Simulation summary

With Boltzmann equation in PET-MAD, on a structure that the potential relaxed and DFT didn't, we obtain for TiSnO4 (P2/c) (temperature: 300) a mean lattice thermal conductivity κ_L at 300 K (BTE, machine learning potential) of 10.79 W m-1 K-1, a lattice contribution to the thermal conductivity at 300 K, maximum over all directions (Boltzmann transport, machine-learnt potential) of 12.97 W m-1 K-1, a lowest directional lattice thermal conductivity at 300 K from the Boltzmann transport equation with a machine-learning interatomic potential of 8.53 W m-1 K-1, a ratio of maximum to minimum directional lattice thermal conductivity at 300 K from the Boltzmann transport equation with a machine learning interatomic potential of 1.52, an isotropic average of κ_l at 300 K in the absence of isotopic disorder (MLFF-based Boltzmann transport calculation) of 10.93 W m-1 K-1 and an avg. phonon linewidth/frequency (300 K, BTE, ML potential) of 1.7 %.
With r2SCAN+rVV10, we obtain for Na2MnGeO4 (Pc) a formation energy of -1.97 eV per atom.
With VASP (PBE+U), we obtain for the Ca–O center in Al5Ga14In17N36 (layer thickness 10 nm) a defect level above the VBM of 0.1573 eV, a log10 SRH carrier lifetime of -4.81 s and a common logarithm of the IQE at 10 amperes per square centimeter of 1.91 %.
Calculations on InP (+2% biaxial strain in the (111) plane, other dimensions held) with PW91 yield an elastic strain energy of 9.195 meV per atom and a mean in-plane stress (negative in compression) of 2.695 GPa.
Calculations on Fe2O3 (P3121) with GGA-PBE yield a computed smallest direct gap of 0.92 eV. In experiments on Fe2O3 (corundum, R-3c), the smallest direct gap is 2.58 eV (photoelectrochemical spectral response).
With r2SCAN+rVV10, we obtain for LiAlC (P4/nmm) a formation energy of -0.18 eV per atom.
Calculations on Ag2MnTe2 (Cc) with r2SCANh yield a V/N of 27.5 Å3/atom.
Calculations on LaB3N4 (P-62c) with r²SCAN yield a mass density of 5.14 g cm⁻³, an E_compound − E_competing phases of 117 meV per atom and an atomisation energy per atom of 6.56 eV per atom.
Calculations on ZrNiP (P63/mmc) with r²SCAN yield a bulk elastic modulus of 186 GPa.
Calculations on Ge with 37% Si, doped with 10^19.95 cm⁻³ Ga, grown at 800 °C with HSE (25% exact exchange in Si, 33% in Ge) defect energies in mass action (remark: in holes, at the solubility limit) yield a log10 of the doping limit in cm⁻³ of 20.31.
With r²SCAN, we obtain for MgHfBi (I4/mmm) a current spin polarization P (majority minus minority) of 0.0 %, a minimum plasma frequency over all directions of 1.15 eV, a highest Drude plasma frequency along any direction of 5.41 eV, a bulk resistivity times mean free path, ρ_0λ of 17.7 10⁻¹⁶ Ω m², a best-axis ρλ product of 12.1 10⁻¹⁶ Ω m² and a ρ_0λ along the worst transport axis of 225.2 10⁻¹⁶ Ω m².
With GGA-PBE, we obtain for Ca2Ir6B (Fm-3m) a net magnetization of 0.00 Bohr magnetons per atom.
Calculations on Dy2NiO4 (Pbam) with r2SCAN+U yield a formation energy of -3.07 eV per atom.
With r2SCAN+rVV10, we obtain for La3Si3H2 (Cmcm) (remark: the magnetic order is undecided) a maximum atomic magnetic moment μ_max of 0.21 μ_B, a magnetisation μ_0M of 0.05 T, an unsigned degree of spin polarisation at E_F of 7 % and an energy by which FM order is favored over the best competing order of 0.3 meV per magnetic atom.
Calculations on YbTa2Te4 (Pmm2) with r2SCAN+rVV10 yield a V/N of 27.5 Å3/atom.
Calculations on the (110) surface of TiSnS4 (Imma) (5.0 Å film) with MACE-MPA-0 (machine-learned potential) yield a surface formation energy of 0.29 J m-2.